1. PdBi$_2$/monolayer GaSe: r²SCAN+rVV10 unrelaxed work of separation W$_{sep}$ 0.270 J/m^2, interfacial separation d$_{int}$ 3.64 Å, contact work function 3.80 eV, ΔE$_{vac}$ on adding the sheet 0.0478 eV
2. W(111)/monolayer WSSe (S side down): r²SCAN+rVV10 (remark: the sheet didn't stay whole) unrelaxed work of separation W$_{sep}$ 2.250 J/m^2, interfacial separation d$_{int}$ 1.819 Å, contact work function 4.206 eV
3. Mo(100)/monolayer WSSe (S side down): r²SCAN+rVV10 unrelaxed work of separation W$_{sep}$ 1.84 J/m^2, interfacial separation d$_{int}$ 2.20 Å, contact work function 3.91 eV, ΔE$_{vac}$ on adding the sheet -0.0883 eV
4. Td-WTe$_2$/monolayer ZrSe$_3$: r²SCAN+rVV10 unrelaxed work of separation W$_{sep}$ 0.272 J/m^2, interfacial separation d$_{int}$ 3.44 Å, contact work function 4.71 eV, ΔE$_{vac}$ on adding the sheet 0.200 eV
5. PtTe/monolayer PtS$_2$: r²SCAN+rVV10 unrelaxed work of separation W$_{sep}$ 0.333 J/m^2, interfacial separation d$_{int}$ 3.254 Å, contact work function 4.772 eV, ΔE$_{vac}$ on adding the sheet 0.392 eV
6. HfTe$_2$/monolayer SnS: r²SCAN+rVV10 unrelaxed work of separation W$_{sep}$ 0.301 J/m^2, interfacial separation d$_{int}$ 3.37 Å, contact work function 4.87 eV, ΔE$_{vac}$ on adding the sheet -0.112 eV
7. NbS$_2$/monolayer WSi$_2$N$_4$: r²SCAN+rVV10 unrelaxed work of separation W$_{sep}$ 0.342 J/m^2, interfacial separation d$_{int}$ 3.30 Å, contact work function 6.28 eV, ΔE$_{vac}$ on adding the sheet -1.06 eV
8. graphite/monolayer ZrNCl: r²SCAN+rVV10 unrelaxed work of separation W$_{sep}$ 0.289 J/m^2, interfacial separation d$_{int}$ 3.323 Å, contact work function 4.319 eV, ΔE$_{vac}$ on adding the sheet 0.464 eV
9. monolayer PbI2 on Ta(110): r²SCAN+rVV10 (remark: the sheet didn't stay whole) unrelaxed work of separation W$_{sep}$ 2.24 J/m^2, interfacial separation d$_{int}$ 2.33 Å, contact work function 4.93 eV, ΔE$_{vac}$ on adding the sheet -0.551 eV
10. Ag(100)/monolayer antimonene: r²SCAN+rVV10 unrelaxed work of separation W$_{sep}$ 0.863 J/m^2, interfacial separation d$_{int}$ 2.57 Å, contact work function 4.36 eV, ΔE$_{vac}$ on adding the sheet -0.216 eV
11. CoSi$_2$(111)/monolayer PbI$_2$: r²SCAN+rVV10 unrelaxed work of separation W$_{sep}$ 0.246 J/m^2, interfacial separation d$_{int}$ 3.384 Å, contact work function 5.214 eV, ΔE$_{vac}$ on adding the sheet -0.355 eV
12. Pt(100)/monolayer SnS$_2$: r²SCAN+rVV10 (remark: the sheet didn't stay whole) unrelaxed work of separation W$_{sep}$ 2.276 J/m^2, interfacial separation d$_{int}$ 1.936 Å, contact work function 5.806 eV, ΔE$_{vac}$ on adding the sheet -0.558 eV